Computed values

[r2SCAN+rVV10] In2GeSe [I-42d, No. 122]: rigidity modulus = 22 GPa, E-modulus = 57 GPa
[HSE06 + spin-orbit coupling] PbSe2 [I4/mcm, No. 140]: a-axis Seebeck coefficient αa (undoped, T = 300 K) = -69 μV/K, a-axis Seebeck coefficient αa (undoped, T = 600 K) = -64 μV/K, a-axis Seebeck coefficient αa (undoped, T = 900 K) = -42 μV/K, Seebeck coefficient along c at zero doping and T = 300 K = -1 μV/K, Seebeck coefficient along c at zero doping and T = 600 K = -26 μV/K, Seebeck coefficient along c at zero doping and T = 900 K = -53 μV/K
[r2SCAN shifted to the HSE06 gap] Ba2NbO(PO4)2F [P21]: RI at 589 nm (4° from the c axis) = 1.73, refractive index along the b axis at 589 nm = 1.73, principal refractive index at 589 nm (axis close to the bc-plane normal) = 1.77
[r2SCAN shifted to the HSE06 gap + spin-orbit coupling] Sr2NAt [R-3m]: no(589 nm) = 2.55, refractive index along the c axis at 589 nm = 2.60
[r2SCAN+U] KCr(CO3)(PO4) [P21, No. 4]: effective mass of electrons = 7.70 mₑ
[r2SCAN+rVV10] Ga4BiAs3 [P-43m, No. 215]: DOS at EF with SOC = 0.00 per eV per atom
[r2SCANh] BeCdGe2P4 [I-4, No. 82]: calculated smallest direct band-gap energy Eg,dir = 2.07 eV, calculated band gap with SOC = 1.74 eV, density = 4.10 g/cm3, signed distance to the hull of all other phases (positive above) = 45 meV per atom
[r2SCAN+rVV10] amorphous B20Y12.8Al7.2O60 (remark: a learned potential made the glass): electronic dielectric constant = 2.95, ε_static = 9.20
[r2SCAN] antiperovskite Ti3TlC: L* = 76, CIE a* = 1, color parameter b* = -8, CIELAB chroma = 8
[r2SCAN shifted to the HSE06 gap + spin-orbit coupling] RbPoO2(OH) [P-1, No. 2]: long-wavelength limit of the optical refractive index n∞ = 1.90, high-frequency dielectric constant ε∞ = 3.60, n at 589 nm = 1.95, birefringence in the long-wavelength limit = 0.145, birefringence Δn at 589 nm = 0.172, Abbe number = 22
[r2SCAN] HfIrGa [Pnma, No. 62]: weighted surface energy of the Wulff shape = 1.77 J/m², largest {hkl} Wulff area fraction = 22 %, equilibrium crystal shape (ECS) flatness = 1.177, elongation of the Wulff shape = 1, sphericity of the Wulff shape = 0.96, formation energy of a 5-nanometer particle = -0.645 eV per atom
[r2SCAN+U] NiRuSbO6 [P-31c]: effective hole mass parallel to the ab plane = 2.6 mₑ, c-axis hole mass mh,c = 4.8 mₑ
[r2SCAN] Sn3SSeTe [Imm2, No. 44]: volume per atom = 28.7 Å³ per atom
[r2SCAN+rVV10] Fm-3m LaBi(100)/Aea2 Si2CN4(100) (remark: this method failed a lab check: work of separation): work of interfacial separation = 1.00 J/m²
[r2SCAN] Ti3W [Pm-3n, No. 223]: density = 8.201 g/cm3, average nearest-neighbor distance ⟨dNN⟩ = 2.625 angstrom, cell parameter a = 5.099 angstrom, Ti-site bond length averaged over the 14 nearest neighbours = 2.963 angstrom
[r2SCAN] YP3O9 [C2221, No. 20], calculated at 300 K: third-order force as a percentage of the second-order force for classical thermal displacements = 13
[PBEsol+SOC] EuOH [R-3m, No. 166], ε_biax = -4.5% in the (0001) plane, all other strains zero: magnetization M = 1.99 Bohr magnetons per atom
[r2SCAN] Ag8Si [I4/mmm]: L* = 91, CIE a* = 0.00, color parameter b* = 7, CIELAB chroma = 7
[r2SCAN] Nd(OH)2Cl [P21/m, No. 11] (remark: 4f levels left out): calculated electronic band gap = 5.46 eV
[r2SCAN+rVV10] MnTa2S6 [C2/m, No. 12]: average atomic basin volume of manganese from Bader analysis = 12.3 Å^3, average atomic basin volume of tantalum from Bader analysis = 11.9 Å^3, average atomic basin volume of sulfur from Bader analysis = 23.3 Å^3
[r2SCAN] CaRuF6 [P312]: Bader partial charge averaged over Ca sites = 1.72 e, Bader partial charge averaged over Ru sites = 2.25 e, Bader partial charge averaged over F sites = -0.66 e
[HSE06] Zr2At3Cl3 [Amm2]: calculated electronic band gap = 0.72 eV
[r2SCAN] BaLu2O4 [Pnma, No. 62]: linear thermal expansion coefficient αa at 300 K = 10.7 ppm/°C, thermal expansion coefficient along the b axis at 300 K = 8.4 ppm/°C, coefficient of thermal expansion (CTE) in the c direction at 300 K = 8.3 ppm/°C
[r2SCAN] CuCrP2Se6 [C2, No. 5]: interlayer slip barrier per unit area = 0.62 meV Å⁻², sliding barrier ΔE_slide (larger value if there are two inequivalent gaps) = 0.62 meV Å⁻²
[r2SCAN+rVV10] AgGe2TeSe2 [Cmc21]: R at λ = 450 nm = 38 %, R at λ = 550 nm = 31 %, R at λ = 633 nm = 24 %, R at λ = 650 nm = 23 %
[r2SCAN+rVV10] Pnma LaLuO3(001) on Pmc21 ScAlN2(010) [wurtzite (10-10)]: work of interfacial separation = 1.99 J/m², shortest film–substrate distance = 2.08 angstrom, interface dipole Δ = -0.158 eV
[r2SCAN] HfPd4Al5 [P4/mmm, No. 123]: volume per atom = 15.1 Å³ per atom
[r2SCAN+rVV10 shifted to the HSE06 gap] Cs2AgCdCl5 [Cmc21, No. 36]: real part of the refractive index for E ∥ a at 589 nm = 1.76, refractive index along the b axis at 589 nm = 1.75, refractive index along the c axis at 589 nm = 1.74
[HSE06] amorphous Si–La–O (29.1 at.% Si, 5.1 at.% La and 65.8 at.% O) (remark: a learned potential made the glass): calculated electronic gap counting tail states = 5.878 eV
[r2SCAN+rVV10] Ti2SeS2 [Cc, No. 9]: volume per atom = 18.2 Å³ per atom
[r2SCAN+rVV10] RbTlHgBr4 [P21/m, No. 11]: EFG Vzz (Rb) = -2.43 ×10²¹ V/m², Rb quadrupolar asymmetry parameter ηQ = 0.32, absolute value of the nuclear quadrupole coupling constant of rubidium = 7.85 MHz, highest zero-field quadrupole resonance frequency of the Rb nuclei = 3.99 MHz, EFG Vzz (Tl) = -3.92 ×10²¹ V/m², Tl quadrupolar asymmetry parameter ηQ = 0.93
[r2SCAN+rVV10] PbPtBr6 [C2/c, No. 15]: EFG Vzz (Pb) = 11.8 ×10²¹ V/m², Pb quadrupolar asymmetry parameter ηQ = 0.08